Within r2SCAN+rVV10, C9H16N3O2P [P21] is found to have a hole band mass in a direction inclined at 4° to [100] of 2.2 m0, an effective mass of holes in the b direction of 6.9 m0 and an effective hole mass along a direction tilted 4° from the normal to the a–b plane of 19 m0.
Within DFT-r2SCAN, K$_{4}$GeO$_{3}$(NH$_{2}$)$_{2}$ [P2$_{1}$/c] is found to have an effective mass of holes in the c direction of 6.3 m0.
Within r2SCAN+U, BaSr$_{2}$Cr$_{2}$O$_{8}$ [C2] is found to have a hole band mass in a direction inclined at 5° to [100] of 3.6 m0, an effective mass of holes in the b direction of 6.9 m0 and an effective hole mass along a direction tilted 5° from the normal to the a–b plane of 15 m0.
Within DFT-r2SCAN, LaBi$_{2}$O$_{4}$Cl [P4/mmm] is found to have a hole effective mass in the ab plane of 0.98 m0 and an effective mass of holes in the c direction of 1.9 m0.
Sr$_{2}$HoOsO$_{6}$ [C2/m] was studied in DFT-r2SCAN, where its hole effective mass perpendicular to the bc plane equals 2.0 m0, its effective mass of holes in the c direction equals 4.5 m0 and its effective mass of holes in the b direction equals 4.6 m0.
Ag$_{2}$FeSnSe$_{4}$ [Pmn2$_{1}$] was studied in r2SCAN+rVV10, where its m*$_{h}$,a equals 1.2 m0 and its effective mass of holes in the c direction equals 1.3 m0.
Lu$_{2}$TiO$_{5}$ [Pnma] was studied in DFT-r2SCAN, where its m*$_{h}$,a equals 0.94 m0, its effective mass of holes in the b direction equals 3.8 m0 and its effective mass of holes in the c direction equals 7.4 m0.
Within r2SCAN+rVV10, CdIn$_{2}$Se$_{4}$ [I-42m] is found to have a hole effective mass in the ab plane of 0.59 m0 and an effective mass of holes in the c direction of 0.83 m0.
Within DFT-r2SCAN, Na$_{4}$ThW$_{4}$O$_{16}$ [I4$_{1}$/a] is found to have a hole effective mass in the ab plane of 18 m0 and an effective mass of holes in the c direction of 10 m0.
MgIn$_{2}$S$_{4}$ [P4$_{1}$22] was studied in DFT-r2SCAN, where its hole effective mass in the ab plane equals 1.0 m0 and its effective mass of holes in the c direction equals 1.7 m0.
Within r2SCAN+rVV10, RbAgMnSe$_{2}$ [Cmme] is found to have a m*$_{h}$,a of 1.2 m0, an effective mass of holes in the b direction of 2.6 m0 and an effective mass of holes in the c direction of 3.3 m0.
Cr2Ti3Nb(PO4)6 [P1] was studied in r2SCAN+U, where its m*$_{h}$ (11° off [1−1−1]) equals 29 m0.